Computed values

orthorhombic SrPb4Se5 (#71) was studied in r2SCAN shifted to the HSE06 gap with spin–orbit coupling, where its calculated onset above band gap equals 0.11 eV, its onset of direct absorption at 10 per μm equals 1.58 eV, its direct absorption at 589 nm equals 37 per μm and its efficiency of an ideal solar cell 0.5 μm thick by direct absorption equals 21.2 %.

Within r2SCAN+rVV10 with HSE06 band edges, interstitial H in GeSiSe3 (C2/m) (in the growth that favours it most) is found to have a formation energy with Fermi level at valence band top (charge +1) of 0.67 eV, a formation energy with Fermi level at valence band top (charge 0) of 1.83 eV and a formation energy with Fermi level at valence band top (charge -1) of 2.42 eV.

AcMgPuO6 (P312) was studied in r2SCAN+U, where its net magnetic moment equals 0.11 μB per atom.

trigonal ZnGeSb (#164) was studied in PET-MAD-S 1.6 (machine-learned potential), where its volume equals 26.8 Å³ per atom.

Within HSE06, an Y dopant on a La site (YLa) in La40O60 glass (at.%) (remark: this method failed its lab check; a learned potential made the glass; the carrier often lies away from the defect) is found to have a standard deviation over sites of the transition level above valence band (0/-1) of 0.14 eV.

C on N's site in InAl7N8 (Cm) (site 2a at 0.28 0 0.67, in equilibrium with the phases into which the crystal would decompose) was studied in r2SCAN with HSE06 band edges, where its formation energy with Fermi level in mid gap equals 3.95 eV.

Within r2SCAN's bands fitted to HSE06's (with spin-orbit coupling), monoclinic HgTe3 (#5) (temperature: 300, bands: hse06, carriers: electrons, doping: 19) is found to have a band gap of the bands used, in HSE06 with spin-orbit coupling of 0.64 eV.

Within vdW-DF-cx, orthorhombic NbWAu8 (#65) is found to have a calculated band gap of 0.00 eV.

Within r2SCAN+rVV10, Ba5SnI4 (I4/m) is found to have an interband ε2 (3 eV) of 3.1 and an interband ε2 (5 eV) of 1.9.

tetragonal ThFe2GeC (#99) was studied in PBEsol+DMFT at 600 K with a fixed double counting, where its magnetic ions' share of the states at the poorer edge of the gap by DMFT, taken as 0 if there is no gap or a wide band sets it equals 0.00 %.

Within r²SCAN, tetragonal Sc4AgZn3 (#123) is found to have a mean Bader charge (Sc) of 1.47 e, a mean Bader charge (Ag) of -1.54 e and a mean Bader charge (Zn) of -1.45 e.

Ca2NiIr4Ge3 (P-4m2) was studied in r²SCAN, where its net magnetic moment equals 0.03 μB per atom.

rhombohedral In4AsBi3 (#160) was studied in SevenNet-l3i5 (machine-learned potential), where its formation energy equals -0.01 eV per atom.

tetragonal ScRh4CuAl2 (#123) was studied in r²SCAN, where its wavelength (dip in reflectance) equals 650 nm and its reflectance (dip in reflectance) equals 50 %.

orthorhombic CuHg2InS4 (#31) was studied in r2SCAN with spin–orbit coupling (remark: The undoped crystal's own electrons and holes change the coefficient by 10 μV/K or more up to 10¹⁹ per cm³ at 300 K, up to 10²⁰ at 600 K and up to 10²⁰ at 900 K, and the second set's often at heavier doping and lower temperature too. Those values, of which some even have their sign reversed, hang on the gap, and on giving electrons and holes the same relaxation time. r2SCAN usually makes a gap too narrow. HSE06 gives these bands a gap of 0.73 eV), where its undoped conductivity over relaxation time (300 K) equals 0.56 ×10¹⁸ per Ω m s, its undoped conductivity over relaxation time (600 K) equals 1.7 ×10¹⁸ per Ω m s and its undoped conductivity over relaxation time (900 K) equals 3.2 ×10¹⁸ per Ω m s.

Within r²SCAN, an interstitial N atom (N_{i}) in La18.18Si18.18O63.64 glass (at.%) (site-to-site average) (remark: the same calculation in HSE06 failed its lab check; a learned potential made the glass) is found to have a transition level above valence band (+1/0) of 1.87 eV, a transition level above valence band (0/-1) of 2.24 eV, a transition level above valence band (-1/-2) of 2.83 eV, a transition level above valence band (-2/-3) of 1.96 eV, a transition level above valence band (+1/-1) of 2.06 eV and a transition level above valence band (0/-2) of 2.54 eV.

tetragonal SrPdF4 (#140) (for T = 600 K) was studied in r²SCAN, where its lattice thermal conductivity within one 100 nm grain (a) equals 1.9 W/(m K), its lattice thermal conductivity within one 100 nm grain (b) equals 1.9 W/(m K) and its lattice thermal conductivity within one 100 nm grain (c) equals 2.5 W/(m K).

B migration by the interstitial mechanism in Si (diamond-cubic, charge +1) was studied in RPA+ on HSE06's orbitals, where its migration barrier (in all three dimensions) equals 0.63 eV.

Within r2SCAN+rVV10, rhombohedral La8SnBi4Te3 (#166) is found to have a mean Bader charge (La) of 1.54 e, a mean Bader charge (Sn) of -1.78 e, a mean Bader charge (Bi) of -1.59 e and a mean Bader charge (Te) of -1.39 e.

Within GW (G0W0@HSE06), ZnRhF6 (R-3) is found to have a quasiparticle weight at valence top of 0.77 and a quasiparticle weight at conduction bottom of 0.77.

hexagonal Er2Co12P7 (#174) was studied in r²SCAN, where its states at the Fermi level equals 0.39 per eV per atom.

Within SOGGA, Co2GaAl (Fm-3m) is found to have a lowest optical phonon at the zone centre (negative if imaginary) of 235.2 cm⁻¹.

Within r²SCAN, monoclinic Cd2PdPuO6 (#12) is found to have a volume of 13.9 Å³ per atom.

Within r2SCAN+rVV10, monoclinic Ag2MgGeO4 (#7) is found to have a calculated band gap of 0.96 eV.

Ag vacancy in AgIn3P2Te2 (P-4m2) (in the growth that favours it most) was studied in r2SCAN+rVV10 with HSE06 band edges, where its formation energy with Fermi level in mid gap equals 0.11 eV.

When Y (P63/mmc) is measured, the C33 is 78.7 GPa (α, hcp, single crystal, 300 K, adiabatic) and the C44 is 24.31 GPa (hcp, single crystal, 300 K, adiabatic). Within vdW-DF-cx, hexagonal close-packed Y is found to have an elastic constant C33 of 84.9 GPa and an elastic constant C44 of 26.5 GPa.

Within r2SCAN+rVV10, Sc2Sn (P63/mmc) is found to have a volume of 22.5 Å³ per atom.

NaPdUSe3 (Cmcm) was studied in r2SCAN shifted to the HSE06 gap, where its refractive index at 589 nm (along a) equals 2.92, its refractive index at 589 nm (along b) equals 2.80 and its refractive index at 589 nm (along c) equals 2.22.

(SiO2)0.682(Nb2O5)0.176(ZrO2)0.082(TiO2)0.059 glass was studied in r2SCAN+rVV10 (remark: a learned potential made the glass; this method failed its lab check; its conductivities tend to be low), where its Allen-Feldman thermal conductivity (100 K) equals 0.401 W/(m K), its Allen-Feldman thermal conductivity (150 K) equals 0.541 W/(m K), its Allen-Feldman thermal conductivity (200 K) equals 0.636 W/(m K), its Allen-Feldman thermal conductivity (250 K) equals 0.705 W/(m K), its Allen-Feldman thermal conductivity (400 K) equals 0.829 W/(m K) and its Allen-Feldman thermal conductivity (500 K) equals 0.874 W/(m K).

Within r²SCAN, TiW6Re3 (P4/nmm) is found to have a mean ε2 of the transitions between bands from 800 to 2500 nm of 80.8, a mean absorption of a small sphere in water from 700 to 1350 nm of 4.6 μm² per μm³ and a mean absorption of a small sphere in water from 400 to 700 nm of 9.6 μm² per μm³.

MnV2(PO4)3 (C2/c) was studied in r2SCAN+U, where its log moment slope with log volume equals 0.23 and its hydrostatic bulk modulus equals 147 GPa.

Within r²SCAN, cubic Sc4PdAl12 (#229) is found to have an interband ε2 (3 eV) of 17 and an interband ε2 (5 eV) of 10.